FeCo₆Zn₃(1 0 2̄) slab in P2₁/m by RPBE (remark: on (10−2), C next to Co, O to Co, Fe and Zn) -> final-state energy EFS for CO₂ dissociation (adjacent fragments, RPBE) -0.91 eV